Simulation summary

Within r2SCAN+U+rVV10 shifted to the HSE06 gap, FeBrCl2 (space group Imma) is found to have a refractive index in the long-wavelength limit of 2.13, an electronic part of the relative permittivity (ε_el) of 4.55, a refractive index at a wavelength of 589 nm of 2.17, a zero-frequency electronic birefringence Δn(0) of 0.374, an optical anisotropy Δn (589 nm) of 0.866 and a direct absorption onset at α = 1 μm⁻¹ of 1.76 eV.
Within r2SCAN shifted to the HSE06 gap, O8P2PbRu (space group C2/m) is found to have a refractive index in the long-wavelength limit of 2.03, an electronic part of the relative permittivity (ε_el) of 4.12, a refractive index at a wavelength of 589 nm of 2.25, a zero-frequency electronic birefringence Δn(0) of 0.054, an optical anisotropy Δn (589 nm) of 0.245 and a direct absorption onset at α = 1 μm⁻¹ of 2.18 eV.
Within r2SCAN shifted to the HSE06 gap, C6MgN6Na4S6 (space group P-31c) is found to have a refractive index in the long-wavelength limit of 1.79, an electronic part of the relative permittivity (ε_el) of 3.22, a refractive index at a wavelength of 589 nm of 1.84, a zero-frequency electronic birefringence Δn(0) of 0.271, an optical anisotropy Δn (589 nm) of 0.301 and a V_d of 24.
Within r2SCAN+rVV10 shifted to the HSE06 gap, K2Se3 (space group Cmc21) is found to have a refractive index in the long-wavelength limit of 2.41, an electronic part of the relative permittivity (ε_el) of 5.80, a refractive index at a wavelength of 589 nm of 2.75, a zero-frequency electronic birefringence Δn(0) of 0.803, an optical anisotropy Δn (589 nm) of 1.283 and a direct absorption onset at α = 1 μm⁻¹ of 1.63 eV.